{"compound": "Ga2SeS", "space_group": "P-6m2, hexagonal", "method": "ensemble Monte Carlo (on r2SCAN's valleys corrected by HSE06)", "drift velocity of electrons at 20 kV/cm [10⁷ cm/s]": 0.126}